First-principles data

r2SCAN+rVV10 gives Cs$_3$U$_3$SnSe$_8$ (space group R$\bar{3}$m) a formation energy of -1.5 eV/atom.
r2SCAN+rVV10 predicts that rocksalt ZnS (ISPIN = 1) has a formation energy of -0.7 eV/atom. In the lab, ZnS (phase not stated) shows a formation enthalpy of -206 kJ/mol (298 K).
r2SCAN+U+rVV10 predicts that Mn$_2$GeI$_6$ (space group P$\bar{3}$1m) has a formation energy of -0.7 eV/atom.
r²SCAN predicts that SmRhBi (space group Pnma) has a formation energy of -0.8 eV/atom.
r²SCAN predicts that Hf$_2$RePt (space group Fm$\bar{3}$m) has a formation energy of -0.7 eV/atom.
RPA@r2SCAN gives Ir3Sn (space group Pm-3m) a formation energy of 0.0 eV/atom.
GGA-PBEsol predicts that YBiO$_4$ (space group I4$_1$/amd) has a formation energy of -1.9 eV/atom.
DFT-LDA gives KSc2NbO6 (space group C2/m) (remark: doubtful: it includes the strain energy of another functional's geometry) a formation energy of -3.2 eV/atom.
SevenNet-l3i5 (machine-learned potential) gives RbYSe$_2$ (space group R$\bar{3}$m) a formation energy of -1.8 eV/atom.
r2SCAN+rVV10 gives Tl$_5$Mg$_3$Cl$_{12}$ (space group P$\bar{6}$2m) a formation energy of -1.6 eV/atom.
r²SCAN predicts that NaLiFe$_2$P$_2$ (space group P4mm) has a formation energy of -0.5 eV/atom.
r²SCAN gives CuCr2S4 (space group Pnma) a formation energy of -0.8 eV/atom.
r²SCAN predicts that Mn$_{12}$SiP$_3$ (space group P1) has a formation energy of -0.3 eV/atom.
SevenNet-l3i5+D3(BJ) (machine-learned potential) gives Sc2S2O6ClF (space group Pm) a formation energy of -2.3 eV/atom.
r2SCAN+SOC gives W$_4$C$_3$ (space group Cmmm) a formation energy of 0.1 eV/atom.
PET-MAD-S 1.6 (machine-learned potential) predicts that BaGa$_2$Po$_4$ (space group I422) has a formation energy of -0.7 eV/atom.